First-principles data

GaVO4 (I41/a) | PBEsol | calculated band gap: 2.14 eV
HfZrS (C2/m) | HSE06 | calculated band gap: 0.00 eV
Mg2ZnO3 (P-3m1) | GW (G0W0 from r2SCAN) | calculated band gap: 5.93 eV
HfZr2Ru4Ge2Si2 (Immm) | optB88-vdW | calculated band gap: 0.00 eV